Task: estimate the r2SCAN + SOC result for electrons in BaZn2P2 in I4/mmm (remark: The undoped crystal's own electrons and holes change the coefficient by 10 μV/K or more up to 10¹⁸ per cm³ at 300 K, up to 10¹⁹ at 600 K and up to 10¹⁹ at 900 K, and the second set's often at heavier doping and lower temperature too. Those values hang on the gap, and on giving electrons and holes the same relaxation time. r2SCAN usually makes a gap too narrow. HSE06 gives these bands a gap of 0.53 eV).
Answer: highest power factor normalised by the relaxation time at 300 K 3.2 ×10¹⁰ W/(m K² s), highest power factor normalised by the relaxation time at 600 K 8.3 ×10¹⁰ W/(m K² s) and highest power factor normalised by the relaxation time at 900 K 15 ×10¹⁰ W/(m K² s)

Task: estimate the r2SCAN + SOC result for holes in monoclinic strontium metaniobate (SrNb2O6) in C2/m.
Answer: highest power factor normalised by the relaxation time at 300 K 23 ×10¹⁰ W/(m K² s), highest power factor normalised by the relaxation time at 600 K 34 ×10¹⁰ W/(m K² s) and highest power factor normalised by the relaxation time at 900 K 37 ×10¹⁰ W/(m K² s)

Q: What does HSE06 + SOC give for holes in monoclinic rubidium diuranate (Rb2U2O7) in P2_1/c?
A: The highest power factor normalised by the relaxation time at 300 K is 6.4 ×10¹⁰ W/(m K² s), the highest power factor normalised by the relaxation time at 600 K is 11 ×10¹⁰ W/(m K² s) and the highest power factor normalised by the relaxation time at 900 K is 13 ×10¹⁰ W/(m K² s).

Task: estimate the r2SCAN + SOC result for electrons in the conduction band of orthorhombic Ba2BN2F in Pnma.
Answer: (PF/τ)_max (300 K, abs(S) ≥ 100 μV/K) 13 ×10¹⁰ W/(m K² s)

Q: What does r2SCAN + SOC give for electrons in the conduction band of orthorhombic BaSn2IF5 in Pmma?
A: The highest power factor normalised by the relaxation time at 300 K is 14 ×10¹⁰ W/(m K² s), the highest power factor normalised by the relaxation time at 600 K is 34 ×10¹⁰ W/(m K² s) and the highest power factor normalised by the relaxation time at 900 K is 52 ×10¹⁰ W/(m K² s).

Q: What does HSE06 + SOC give for electrons in the conduction band of orthorhombic strontium bromide (SrBr2) in Pnma?
A: The (PF/τ)_max (300 K, abs(S) ≥ 100 μV/K) is 2.6 ×10¹⁰ W/(m K² s) and the (PF/τ)_max (600 K, abs(S) ≥ 100 μV/K) is 7.7 ×10¹⁰ W/(m K² s).

Q: What does r2SCAN + SOC give for holes in cubic ordered Ga0.25Al0.75Sb in P-43m (remark: The undoped crystal's own electrons and holes change the coefficient by 10 μV/K or more up to 10¹⁸ per cm³ at 900 K, and the second set's often at heavier doping and lower temperature too. Those values hang on the gap, and on giving electrons and holes the same relaxation time. r2SCAN usually makes a gap too narrow. HSE06 gives these bands a gap of 0.90 eV)?
A: The (PF/τ)_max (900 K, abs(S) ≥ 100 μV/K) is 34 ×10¹⁰ W/(m K² s).

Task: estimate the r2SCAN + SOC result for electrons in K2ZnTe2 in Ibam.
Answer: (PF/τ)_max (600 K, abs(S) ≥ 100 μV/K) 14 ×10¹⁰ W/(m K² s)

Task: estimate the HSE06 + SOC result for holes in monoclinic KLa2NbO6 in C2/m (remark: The holes are so heavy that they may hop rather than move in bands, which the calculation assumes).
Answer: highest power factor normalised by the relaxation time at 300 K 13 ×10¹⁰ W/(m K² s), highest power factor normalised by the relaxation time at 600 K 14 ×10¹⁰ W/(m K² s) and highest power factor normalised by the relaxation time at 900 K 14 ×10¹⁰ W/(m K² s)

Task: estimate the r2SCAN + SOC result for holes in post-aragonite strontium carbonate.
Answer: highest power factor normalised by the relaxation time at 300 K 12 ×10¹⁰ W/(m K² s), highest power factor normalised by the relaxation time at 600 K 32 ×10¹⁰ W/(m K² s) and highest power factor normalised by the relaxation time at 900 K 47 ×10¹⁰ W/(m K² s)

Task: estimate the HSE06 + SOC result for electrons in Ca2MgMoN4 in Pmn21.
Answer: highest power factor normalised by the relaxation time at 300 K 11 ×10¹⁰ W/(m K² s), highest power factor normalised by the relaxation time at 600 K 26 ×10¹⁰ W/(m K² s) and highest power factor normalised by the relaxation time at 900 K 36 ×10¹⁰ W/(m K² s)

Task: estimate the HSE06 + SOC result for holes in rhombohedral scandium iodate (Sc(IO3)3) in R-3 (remark: The holes are so heavy that they may hop rather than move in bands, which the calculation assumes).
Answer: highest power factor normalised by the relaxation time at 300 K 14 ×10¹⁰ W/(m K² s), highest power factor normalised by the relaxation time at 600 K 19 ×10¹⁰ W/(m K² s) and highest power factor normalised by the relaxation time at 900 K 20 ×10¹⁰ W/(m K² s)

Q: What does r2SCAN + SOC give for electrons in Al2S3 in I41/amd?
A: The highest power factor normalised by the relaxation time at 300 K is 6.7 ×10¹⁰ W/(m K² s), the highest power factor normalised by the relaxation time at 600 K is 20 ×10¹⁰ W/(m K² s) and the highest power factor normalised by the relaxation time at 900 K is 35 ×10¹⁰ W/(m K² s).

Q: What does HSE06 + SOC give for holes in orthorhombic osmium ditelluride (OsTe2) in Pnnm?
A: The highest power factor normalised by the relaxation time at 300 K is 8.6 ×10¹⁰ W/(m K² s), the highest power factor normalised by the relaxation time at 600 K is 27 ×10¹⁰ W/(m K² s) and the highest power factor normalised by the relaxation time at 900 K is 47 ×10¹⁰ W/(m K² s).

Task: estimate the r2SCAN + SOC result for holes in emplectite BiCuS2 (remark: The undoped crystal's own electrons and holes change the coefficient by 10 μV/K or more up to 10¹⁹ per cm³ at 600 K and up to 10²⁰ at 900 K, and the second set's often at heavier doping and lower temperature too. Those values, of which some even have their sign reversed, hang on the gap, and on giving electrons and holes the same relaxation time. r2SCAN usually makes a gap too narrow).
Answer: highest power factor normalised by the relaxation time at 300 K 10 ×10¹⁰ W/(m K² s), highest power factor normalised by the relaxation time at 600 K 31 ×10¹⁰ W/(m K² s) and highest power factor normalised by the relaxation time at 900 K 48 ×10¹⁰ W/(m K² s)

Q: What does r2SCAN + SOC give for holes in monoclinic Bi2(SeO3)2(SeO4) in C2/c (remark: The holes are so heavy that they may hop rather than move in bands, which the calculation assumes)?
A: The highest power factor normalised by the relaxation time at 300 K is 4.7 ×10¹⁰ W/(m K² s), the highest power factor normalised by the relaxation time at 600 K is 4.3 ×10¹⁰ W/(m K² s) and the highest power factor normalised by the relaxation time at 900 K is 4.7 ×10¹⁰ W/(m K² s).

Task: estimate the HSE06 + SOC result for holes in weberite-type La3NbO7 in Pnma.
Answer: highest power factor normalised by the relaxation time at 300 K 8.4 ×10¹⁰ W/(m K² s), highest power factor normalised by the relaxation time at 600 K 14 ×10¹⁰ W/(m K² s) and highest power factor normalised by the relaxation time at 900 K 15 ×10¹⁰ W/(m K² s)

Q: What does HSE06 + SOC give for electrons in the conduction band of scheelite-type barium tungstate?
A: The highest power factor normalised by the relaxation time at 300 K is 17 ×10¹⁰ W/(m K² s), the highest power factor normalised by the relaxation time at 600 K is 27 ×10¹⁰ W/(m K² s) and the highest power factor normalised by the relaxation time at 900 K is 27 ×10¹⁰ W/(m K² s).

Task: estimate the r2SCAN + SOC result for electrons in ZnSeO3·H2O in P21/c.
Answer: highest power factor normalised by the relaxation time at 300 K 11 ×10¹⁰ W/(m K² s), highest power factor normalised by the relaxation time at 600 K 16 ×10¹⁰ W/(m K² s) and highest power factor normalised by the relaxation time at 900 K 16 ×10¹⁰ W/(m K² s)

Q: What does r2SCAN + SOC give for holes in eta-Ta2N3 in Pnma (remark: The undoped crystal's own electrons and holes change the coefficient by 10 μV/K or more up to 10²¹ per cm³ at 300 K, up to 10²¹ at 600 K and up to 10²¹ at 900 K, and the second set's often at heavier doping and lower temperature too. Those values hang on the overlap, and on giving electrons and holes the same relaxation time. r2SCAN can close a real gap. HSE06 gives these bands no gap)?
A: The highest power factor normalised by the relaxation time at 300 K is 0.31 ×10¹⁰ W/(m K² s), the highest power factor normalised by the relaxation time at 600 K is 1.5 ×10¹⁰ W/(m K² s) and the highest power factor normalised by the relaxation time at 900 K is 3.8 ×10¹⁰ W/(m K² s).

Task: estimate the HSE06 + SOC result for holes in Ca2P2O7 in P21/c (remark: The holes are so heavy that they may hop rather than move in bands, which the calculation assumes).
Answer: highest power factor normalised by the relaxation time at 300 K 6.5 ×10¹⁰ W/(m K² s), highest power factor normalised by the relaxation time at 600 K 7.5 ×10¹⁰ W/(m K² s) and highest power factor normalised by the relaxation time at 900 K 7.7 ×10¹⁰ W/(m K² s)

Q: What does r2SCAN + SOC give for electrons in the conduction band of tetragonal Ag2InGaTe4 in I-4 (remark: The undoped crystal's own electrons and holes change the coefficient by 10 μV/K or more up to 10¹⁸ per cm³ at 900 K, and the second set's often at heavier doping and lower temperature too. Those values hang on the gap, and on giving electrons and holes the same relaxation time. r2SCAN usually makes a gap too narrow. HSE06 gives these bands a gap of 0.93 eV)?
A: The highest power factor normalised by the relaxation time at 300 K is 0.97 ×10¹⁰ W/(m K² s), the highest power factor normalised by the relaxation time at 600 K is 4.4 ×10¹⁰ W/(m K² s) and the highest power factor normalised by the relaxation time at 900 K is 14 ×10¹⁰ W/(m K² s).

Task: estimate the HSE06 + SOC result for holes in orthorhombic CaCuScTe2Se in Cmcm.
Answer: highest power factor normalised by the relaxation time at 300 K 4.4 ×10¹⁰ W/(m K² s), highest power factor normalised by the relaxation time at 600 K 14 ×10¹⁰ W/(m K² s) and highest power factor normalised by the relaxation time at 900 K 25 ×10¹⁰ W/(m K² s)

Task: estimate the HSE06 + SOC result for electrons in the conduction band of orthorhombic ordered Ba0.75Ca0.25O in Amm2.
Answer: highest power factor normalised by the relaxation time at 300 K 7.8 ×10¹⁰ W/(m K² s), highest power factor normalised by the relaxation time at 600 K 27 ×10¹⁰ W/(m K² s) and highest power factor normalised by the relaxation time at 900 K 53 ×10¹⁰ W/(m K² s)